Computed values

1. Nb3WMo4 [P4/mmm]: DFT (r2SCAN) energy above hull 10 meV/atom, cohesive energy 6.34 eV/atom, states at Fermi level 0.52 per eV per atom, unenhanced Sommerfeld coefficient 9.76 mJ/(mol K²), density 10.68 g/cm³, formation energy with spin-orbit coupling -0.109 eV/atom
2. YInSn [P3m1]: DFT (r2SCAN) energy above hull 138 meV/atom, cohesive energy 3.76 eV/atom, states at Fermi level 0.09 per eV per atom, unenhanced Sommerfeld coefficient 0.63 mJ/(mol K²), density 6.51 g/cm³, formation energy with spin-orbit coupling -0.504 eV/atom
3. Fe2Rh3Ir5 [C2/m]: DFT (r2SCAN) energy above hull 30 meV/atom, cohesive energy 6.21 eV/atom, states at Fermi level 0.82 per eV per atom, unenhanced Sommerfeld coefficient 19.4 mJ/(mol K²), density 16.7 g/cm³, formation energy with spin-orbit coupling -0.085 eV/atom
4. V5RhSi2 [P-4m2]: DFT (r2SCAN) energy above hull 0.0 meV/atom, cohesive energy 5.38 eV/atom, states at Fermi level 0.69 per eV per atom, unenhanced Sommerfeld coefficient 13.04 mJ/(mol K²), density 6.74 g/cm³